1. ZnIn₂CrO₆ in #1: r²SCAN+U electron mass (at 8° from b) 3.1 m_e, electron mass (at 4° from [111]) 13 m_e, electron mass (at 11° from [10−1]) 23 m_e
2. FeGe(BO3)2 in P-1: r²SCAN+U electron mass (at 19° from a) 3.6 m_e, electron mass (at 19° from the normal to the ac plane) 8.0 m_e, electron mass (at 21° from the normal to the ab plane) 9.1 m_e
3. AgCu₃F₇ in #2: r²SCAN electron mass (at 12° from a) 5.0 m_e, electron mass (at 18° from [1−1−1]) 9.5 m_e, electron mass (at 23° from [11−1]) 22 m_e
4. Tl₂HgSiTe₄ in #121: r²SCAN+rVV10 electron mass (in the ab plane) 0.21 m_e, electron mass (along c) 0.17 m_e